{"compound": "SrIn2Bi", "space_group": "P4/mmm", "method": "r2SCAN+rVV10", "absorption of a small sphere in water (400 to 700 nm) [μm²/μm³]": 15, "absorption of a small sphere in water (700 to 1350 nm) [μm²/μm³]": 2.8}
{"compound": "Im-3m Fe (100) deposited on Pm-3m KZnF3 (100)", "method": "r2SCAN+rVV10", "remark": "this method failed a lab check: work of separation", "work of separation [J/m²]": 1.56}
{"compound": "DyZn2", "space_group": "Imma, #74", "method": "r2SCAN", "elastic constant (C44) [GPa]": 41.2, "elastic constant (C55) [GPa]": 58.1, "elastic constant (C66) [GPa]": 40.4}
{"compound": "ordered Rb0.75K0.25BaTiNbO6", "space_group": "P3m1, #156", "method": "HSE06", "calculated band gap [eV]": 3.78}
{"compound": "Rb2Zr3OF12", "space_group": "R-3m", "method": "r2SCAN", "field gradient Vzz (Zr) [×10²¹ V/m²]": -7.24, "field gradient's asymmetry (Zr)": 0.55, "quadrupole coupling size (Zr) [MHz]": 30.8, "highest NQR line (Zr) [MHz]": 8.77, "field gradient Vzz (O) [×10²¹ V/m²]": -0.057, "field gradient's asymmetry (O)": 0.00}
{"compound": "orthoenstatite-type MgGeO3", "system": "vacant O site, growth environment most conducive to this defect, lattice site 8c (0.03, 0.69, 0.49)", "method": "r2SCAN with HSE06 band edges", "remark": "further charges may be stable", "formation energy with Fermi level in mid gap [eV]": 0.91}
{"compound": "P-6m2 NbN (10-10)/F-43m AlAs (110)", "method": "r2SCAN+rVV10 with HSE06 band edges", "remark": "this method failed a lab check: a barrier's change between two metals on one substrate", "electron barrier [eV]": 1.02, "hole barrier [eV]": 0.957}
{"compound": "NbVGaC", "space_group": "P63mc, #186", "method": "r2SCAN", "mean Bader basin volume (Nb) [Å³]": 13.5, "mean Bader basin volume (V) [Å³]": 9.6, "mean Bader basin volume (Ga) [Å³]": 18.6, "mean Bader basin volume (C) [Å³]": 10.9}
{"compound": "Tl2GeBrCl3", "space_group": "I4mm, #107", "method": "r2SCAN+rVV10 shifted to the HSE06 gap", "calculated onset above band gap [eV]": 0.00, "direct absorption at 589 nm [per μm]": 10, "efficiency of an ideal solar cell 0.5 μm thick by direct absorption [%]": 23.8}
{"compound": "SrAu3Al2", "space_group": "Cmcm, #63", "method": "r2SCAN", "width of hyperbolic range [eV]": 0.00, "mean interband ε2 from 800 to 2500 nm": 35}
{"compound": "BaSiP2", "space_group": "C2/c, #15", "method": "r2SCAN+rVV10", "mean Bader charge (Ba) [e]": 1.38, "mean Bader charge (Si) [e]": 2.06, "mean Bader charge (P) [e]": -1.72}
{"compound": "GaAl2BN4", "space_group": "Pm, #6", "method": "r2SCAN+SOC", "volume [Å³ per atom]": 9.4}